tetragonal Ti8FeAu3 (P4/mmm); r²SCAN; imaginary part of the interband dielectric function at 0.5 eV 52; imaginary part of the interband dielectric function at 0.75 eV 42; imaginary part of the interband dielectric function at 1 eV 34; imaginary part of the interband dielectric function at 1.25 eV 31; imaginary part of the interband dielectric function at 1.5 eV 33; imaginary part of the interband dielectric function at 2 eV 31